Within r²SCAN+rVV10, CmSeBr (space group P21/c, No. 14) is found to have a separation of the two highest valence bands in the VBM spin channel of 0.04 eV. Within r²SCAN, CrAlIn2S6 (space group C2/c, No. 15) is found to have a separation of the two highest valence bands in the VBM spin channel of 0.00 eV. CsRb2TcCl8 (space group P2/m) was studied in r²SCAN+rVV10, where its separation of the two highest valence bands in the VBM spin channel equals 0.11 eV. Within r²SCAN, CuAgPO4 (space group Pbca, No. 61) is found to have a separation of the two highest valence bands in the VBM spin channel of 0.00 eV. Within r²SCAN+rVV10, TcCs2I5Cl (space group I4mm, No. 107) is found to have a separation of the two highest valence bands in the VBM spin channel of 0.04 eV. MoAlBa2O6 (space group I4/mmm, No. 139) was studied in r²SCAN+U, where its separation of the two highest valence bands in the VBM spin channel equals 1.26 eV.